Calculated properties

Mg₆SiO₈ (Fm3̄m, no. 225)
functional: r2SCAN
convex hull distance ΔE_hull: 45 meV per atom
cohesive energy (E_coh): 5.49 eV per atom
mass density: 3.50 g/cm³

Rb₂FrF₃ (Immm, no. 71)
functional: r2SCAN
convex hull distance ΔE_hull: 15 meV per atom
mass density: 5.05 g/cm³
formation energy E_f calculated with spin–orbit coupling (SOC): -2.820 eV per atom

C10H8N2O2S (P-1)
functional: r2SCAN+rVV10
convex hull distance ΔE_hull: 334 meV per atom
cohesive energy (E_coh): 5.02 eV per atom
mass density: 1.59 g/cm³

AlIrTaLi (F4̄3m, no. 216)
functional: r2SCAN
convex hull distance ΔE_hull: 0.0 meV per atom
cohesive energy (E_coh): 5.81 eV per atom
mass density: 11.75 g/cm³
formation energy E_f calculated with spin–orbit coupling (SOC): -0.757 eV per atom

CuNbP₂O₈ (P2₁/m, no. 11)
functional: r2SCAN
convex hull distance ΔE_hull: 81 meV per atom
cohesive energy (E_coh): 5.55 eV per atom
mass density: 3.84 g/cm³

YScO₃ (yttrium scandate) (Ibca, no. 73)
functional: r2SCAN
convex hull distance ΔE_hull: 38 meV per atom
cohesive energy (E_coh): 7.16 eV per atom
mass density: 4.51 g/cm³
experimental value: YScO3 (perovskite, Pnma): density = 4.931 g/cm³ (from unit-cell volume)

CoHfYAs₂ (P6₃mc, no. 186)
functional: r2SCAN
convex hull distance ΔE_hull: 41 meV per atom
cohesive energy (E_coh): 5.37 eV per atom
mass density: 8.45 g/cm³
formation energy E_f calculated with spin–orbit coupling (SOC): -1.176 eV per atom

Ta₂O₉Te₂ (P2₁/c, no. 14)
functional: r2SCAN
convex hull distance ΔE_hull: 0.0 meV per atom
cohesive energy (E_coh): 5.71 eV per atom
mass density: 6.51 g/cm³
formation energy E_f calculated with spin–orbit coupling (SOC): -2.164 eV per atom